SnP2N4 (space group Cmm2), absolute temperature 600 K by DFT (r2SCAN) => phonon thermal conductivity in the a direction inside one 100 nm grain 3.4 W/mK, phonon thermal conductivity in the b direction inside one 100 nm grain 3.4 W/mK, lattice contribution to the thermal conductivity along c within one grain of size 100 nm 3.1 W/mK
Y6BiO12 (space group R-3) by DFT (r2SCAN) => electron band mass 7.70 mₑ
ordered In0.125Ga0.625Al0.25As (space group R3m) by DFT-LDA (remark: doubtful: it includes the strain energy of another functional's geometry) => formation energy -0.3 eV/atom
ScNbAl4 (space group F-43m) by DFT (r2SCAN) => shear modulus G 103 GPa, modulus of elasticity in tension 242 GPa, Poisson's ratio σ 0.17, crystallographic density D_x 4.07 g/cc, bulk modulus B 122 GPa, universal elastic anisotropy index 0.01
BaSrMg6Ag4 (space group Pmma), 2 + 2 superlattice by DFT (r2SCAN) => calculated E_gap 0.0 eV
orthorhombic lithium borohydride, conduction electrons by HSE06 with spin–orbit coupling => thermoelectric power (TEP) at 900 K with doping of 1e+18 per cubic centimetre -831 uV/K, thermoelectric power (TEP) at 900 K with doping of 1e+19 per cubic centimetre -633 uV/K, thermoelectric power (TEP) at 900 K with doping of 1e+20 per cubic centimetre -434 uV/K, thermoelectric power (TEP) at 900 K with doping of 1e+21 per cubic centimetre -238 uV/K
half-Heusler HfPtGe (space group F-43m) by DFT-LDA => electron band mass 1.04 mₑ
CdSnSBr2 (space group Cmcm) by r2SCAN+rVV10 => first-neighbor distance r(Cd–S) 2.59 Å, first-neighbor distance r(Sn–S) 2.66 Å, first-neighbor distance r(Cd–Br) 2.84 Å
CdI2-type vanadium ditelluride by LDA+SOC => near-Fermi-level density of states (DOS, window half-width ≈ 0.2 eV) 0.901 states/eV per atom, maximum spin magnetic moment on a single atom 0.384 μB, largest single-atom μ_orb (magnitude) 0.000 μB
LiCuZrSeS2 (space group Cmcm) by DFT (r2SCAN) => hull distance 30 meV atom⁻¹, cohesive energy of the solid 4.57 eV/atom, crystallographic density D_x 4.39 g/cc
ordered CdTe0.5Se0.5 (space group P-4m2) by r2SCAN+rVV10 => in-plane electron effective mass m*_ab 0.10 mₑ, c-axis electron effective mass 0.098 mₑ
Hf3Co2RhGa3 (space group P-62m) by DFT (r2SCAN) => Néel point 307 K, magnetic ordering temperature in the mean-field approximation 435 K, paramagnetic Curie temperature θ_p 167 K, spin-wave bandwidth 523 meV, largest spin-wave velocity 130 km/s, magnon velocity (minimum) 62 km/s
MnRh3Zn4 (space group P4/mmm) by DFT (r2SCAN) => a-axis length 3.062 Å, unit-cell edge length c 11.56 Å
C3H9ClN4O7 (space group P-1) by r2SCAN+rVV10 => calculated E_gap 2.7 eV
RbFeInCl6 (space group C2) by r2SCAN+U+rVV10 => electron band mass 8.50 mₑ
NbV5Mo4 (space group P4/mmm) by DFT (r2SCAN) => EFG V_zz (Nb) -3.06 ×10²¹ V/m², EFG asymmetry parameter η at the Nb site 0.00, absolute value of eQV_zz/h at the niobium nucleus 23.7 MHz, highest-frequency Nb NQR line 3.95 MHz